| compound | space group | theory | remark | result |
|---|---|---|---|---|
| MgScIrNi | F-43m | LDA | - | unit cell volume 232.0 Å³; number of formula units Z 4 |
| MnCo3 | P6_3/mmc | r²SCAN | doubtful | unit cell volume 92.66 Å³; number of atoms in the cell 8 |
| Ti3As4Se2S4 | P-3m1 | r²SCAN | - | volume of the unit cell 303.4 Å³; number of atoms in the cell 13 |
| Rh4AgCu | Amm2 | GGA-PBEsol | - | unit cell volume 165.1 Å³; number of formula units Z 2 |
| ZnSnF6 | R-3 | GGA-PBEsol | - | unit cell volume (hexagonal axes, 24 atoms) 270.8 Å³ |
| magnesium germanium phosphide | Pna2_1 | GGA-PBEsol | - | volume of the unit cell (Z = 4) 352.3 Å³ |
| Na4P4O8N4H4·2H2O | C2/c | r²SCAN | - | volume of the conventional unit cell (Z = 4) 1277 Å³ |
| Cd2Si2PAs3 | C2 | LDA | - | volume of the unit cell 359.9 Å³; number of formula units Z 2 |